Formula  Space group  Method  Electron effective mass [m0]
Pr3NS3  Pnma  DFT (r2SCAN)  0.56